DFT results

r2SCAN gives Sr4Cu3In [Pmm2] a reflectivity for light of wavelength 450 nm of 47 %, a reflectivity for light of wavelength 550 nm of 63 %, a reflectivity for light of wavelength 633 nm of 64 % and a reflectivity for light of wavelength 650 nm of 65 %.
r²SCAN+rVV10 gives Na3ErCl6 [P21/c] a 11 component of the elastic stiffness tensor in Voigt notation of 35.9 GPa, a 12 component of the elastic stiffness tensor in Voigt notation of 19.9 GPa, a 13 component of the elastic stiffness tensor in Voigt notation of 14.6 GPa, a 22 component of the elastic stiffness tensor in Voigt notation of 54.2 GPa, a 23 component of the elastic stiffness tensor in Voigt notation of 16.5 GPa and a 33 component of the elastic stiffness tensor in Voigt notation of 42.7 GPa.
r2SCAN gives Sc2Pt [Pnma] a L* of 75, a CIE 1976 a* coordinate of 1, a b* value of 12 and a chroma C* of 12.
r2SCAN predicts that AgMoO2(AsO4) [P212121] has an E_hull of 0.0 meV atom⁻¹, an E_coh of 4.62 eV/atom and a D_calc of 5.05 g cm⁻³.
r2SCAN gives SrPd2GaGe [P4/nmm] a nearest-neighbour Pd–Ge distance of 2.53 angstrom, a nearest-neighbour Pd–Ga distance of 2.57 angstrom and a nearest-neighbour Sr–Pd distance of 3.34 angstrom.
r2SCAN gives Ba3Au4Al4 [Cmcm] a ⟨q_Bader⟩(Ba) of 1.25 e, a ⟨q_Bader⟩(Au) of -2.45 e and a ⟨q_Bader⟩(Al) of 1.51 e.
AM05 gives Rh3MnAs4 [Pm] a mean atomic volume of 15.0 A^3/atom.
r2SCAN gives Ce2Ni3AuSn4 [P-4m2] a ΔH_f of -0.55 eV/atom.
r2SCAN predicts that Ag2InS3 [Fdd2] has a mean atomic volume of 23.9 A^3/atom.
r²SCAN+rVV10 predicts that CaGaNpCl6 [P-31c] has a magnetisation μ_0M of 0.17 T.
r²SCAN with HSE06 band edges predicts that N on the O site (NO) in RbZn2(HPO4)(PO4) [P-1] (Wyck. 2i, x/a = 0.43, y/b = 0.7, z/c = 0.55) has a donor level (0/+1) above E_v of 0.26 eV, a donor level (0/+1) below E_c of 5.70 eV, an acceptor level (−1/0) above E_v of 3.03 eV and an acceptor level (−1/0) below E_c of 2.93 eV.
rigid-ion Morse (force field) gives Ba4Zr3O10 [I4/mmm] a lowest zone-center optical phonon frequency (negative if imaginary) of 50.62 1/cm.
r2SCAN predicts that PbNi2InO6 [R3] has an ω_p,min over all directions of 1.99 eV, a largest plasma energy ħω_p along any direction of 2.30 eV, a plasma frequency along the a axis of 1.99 eV, a ħω_p,b of 1.99 eV, a plasma energy along the c direction of 2.30 eV and a root mean square Fermi velocity of 3.29 10⁵ m/s.
r2SCAN predicts that SrPbGeO5 [P-1] (temperature: 300) has a r2SCAN-BTE phonon thermal conductivity at 300 K, maximised over all directions of 1.93 W/m·K, an isotropic average of the lattice thermal conductivity tensor at 300 K without isotopic disorder (phonon Boltzmann equation, r2SCAN meta-GGA) of 1.67 W/m·K, a four-phonon (4ph) share of scattering among the phonons responsible for heat transport at 300 K from the Peierls–Boltzmann equation in r2SCAN of 18.0 %, a κ-weighted median phonon MFP (r2SCAN, BTE, 300 K) of 6.5 nm, a κ_L along a at 300 K (BTE, r2SCAN) of 1.82 W/m·K and a r2SCAN lattice thermal conductivity κ_L in the b direction at 300 K from the phonon Boltzmann equation of 1.64 W/m·K.
PET-OMat-S+D3(BJ) (machine-learned potential) gives CsAgCdTe2 [I-4m2] a lowest zone-center optical phonon frequency (negative if imaginary) of 27.76 1/cm.
r²SCAN+rVV10 predicts that C4H16N2O8S2Zn [C2/m] has a CBM effective mass of 0.73 m_0.
r2SCAN gives Sm2NiSiF2 [P63/mmc] a D_calc of 6.90 g cm⁻³, a formation energy ΔE_cp relative to the most competing phases of 28 meV atom⁻¹ and a D(E_F) of 0.07 per eV per atom.
r2SCAN gives Ti2WPd [P4/mmm] a mean atomic volume of 15.7 A^3/atom.
HSE06 predicts that AgGaTeS [I212121] has a calculated bandgap of 1.57 eV.
r2SCAN gives Ba4OF6 [P42/nmc] an average phonon frequency of the Ba atoms of 106 1/cm, an average phonon frequency of the O atoms of 303 1/cm and an average phonon frequency of the F atoms of 209 1/cm.
r²SCAN+D3(BJ) gives Cs2GeCl5I [I4mm] (remark: without LO-TO splitting) a highest phonon wavenumber at q = 0 (without LO–TO splitting) of 299 1/cm.
r2SCAN predicts that Ti6Pd5Au [Immm] has a net magnetization of 0.00 μB per atom.
r²SCAN+U predicts that Fe3Al2Si3O12 [Cc] has a ΔH_f of -2.71 eV/atom. Experimentally, Fe3Al2Si3O12 (almandine, Ia-3d) has a formation enthalpy of -5260.6 kJ/mol (298 K).
r²SCAN+U and PBEsol+U predicts that Ba3CoMn2O9 [C2/m] has a highest polar LO phonon frequency of 726 1/cm.